First-principles data

formula	symmetry	method	Fermi-level DOS projected onto Sr 4d orbitals (per eV per Sr atom)	Fermi-level DOS projected onto In 5s orbitals (per eV per In atom)	Fermi-level DOS projected onto In 5p orbitals (per eV per In atom)
In₁₇Sr₂	R3̄m	r²SCAN	0.28	0.085	0.29